| formula | symmetry | theory | result |
|---|---|---|---|
| intermetallic Fe₂PtGa | P4/mmm | r²SCAN | spontaneous magnetization 1.22 T; Fermi-level spin polarization -40 % |
| TaMnGaC (tantalum manganese gallium carbide) | P3̄m1 | r²SCAN | spontaneous magnetization 0.55 T; Fermi-level spin polarization -36 % |
| C₂₈H₂₆N₄NiO₁₀ | P1̄ | r2SCAN+rVV10 | spontaneous magnetization 0.035 T |
| Ba3CaIrO6 | R-3c | r²SCAN | spontaneous magnetization 0.065 T |
| Na₂Ni(AsO₄)(CO₃) | P2₁/m | r2SCAN+U | spontaneous magnetization 0.076 T |
| intermetallic Hf₃Cu₂Au | P4mm | r²SCAN | spontaneous magnetization 0.035 T; Fermi-level spin polarization 13 % |
| intermetallic Ba₂Rh₃Bi₄ | Fmmm | r2SCAN+rVV10 | spontaneous magnetization 0.038 T; Fermi-level spin polarization 45 % |
| K₂Ni(NO₃)₄ | Cc | r2SCAN+U | spontaneous magnetization 0.088 T |
| Cu₃GeCl₂F₆ | C2/m | r2SCAN+U | spontaneous magnetization 0.070 T; Fermi-level spin polarization -100 % |
| intermetallic Sc₃CoNi₂ | Cmmm | r²SCAN | spontaneous magnetization 0.13 T; Fermi-level spin polarization 25 % |
| Ca₆SbSe₄ | Cmcm | r2SCAN+rVV10 | spontaneous magnetization 0.038 T; Fermi-level spin polarization 20 % |
| HgUI₆ (mercury uranium iodide) | P1̄ | r2SCAN+rVV10 | spontaneous magnetization 0.069 T |